Computed values

crystal & space group & system & method & remark & result \\
\hline
a-Si0.48B0.3Al0.14Sr0.08Ox & - & - & r2SCAN+rVV10 & a learned potential made the glass & ⟨Z*⟩ of Al 2.68 e; ⟨Z*⟩ of B 2.20 e; ⟨Z*⟩ of O -1.61 e; ⟨Z*⟩ of Si 3.18 e; ⟨Z*⟩ of Sr 2.39 e \\
vanadium nickel arsenide (VNiAs2) & Pnma, #62 & - & r2SCAN meta-GGA & - & Im ε_inter at ħω = 3 eV 19; Im ε_inter at ħω = 5 eV 13 \\
Ni-Cu-Al compound Ni4CuAl & P-1, #2 & - & r2SCAN with spin–orbit coupling & - & magnetization due to electron spin 0.20 T \\
chromium beryllium boride (Cr2BeB2) & P4/mbm, #127 & - & r2SCAN meta-GGA & - & average volume per atom 8.2 Å³/atom \\
WS2 (tungsten disulfide) & P-6m2, #187 & V_S defect, Wyckoff position 2g (0, 0, 0.4) & r2SCAN+rVV10 with HSE06 band edges & further charges may be stable & number of unpaired spins in charge state 0 0.00; number of unpaired spins in charge state -1 1 \\
rubidium tin hydride (RbSnH2) & C2, #5 & constrained to the RbGeH2 lattice & r2SCAN meta-GGA & - & min. optical phonon freq. at Γ (imag. as negative) 48.74 cm^-1; average high-frequency dielectric constant 3.930; isotropically averaged refractive index n(λ → ∞) 1.982 \\
TiWNi6 & P-6m2 & - & r2SCAN meta-GGA & - & optical absorption per unit volume of a small spherical particle in water between 400 and 700 nm 7.5 μm²/μm³; optical absorption per unit volume of a small spherical particle in water between 700 and 1350 nm 2.4 μm²/μm³ \\
Sr-Rh-Ga compound Sr3Rh2Ga4 & C2/m, #12 & - & r2SCAN meta-GGA & - & plasma energy ħω_p 2.79 eV; rms band velocity at the Fermi level 3.52 ×10⁵ m/s; product of resistivity and mean free path 24.4 ×10⁻¹⁶ Ω m²; lowest Drude plasma frequency 1.57 eV; maximum plasma frequency 3.43 eV; ρλ product along the best axis 17.1 ×10⁻¹⁶ Ω m² \\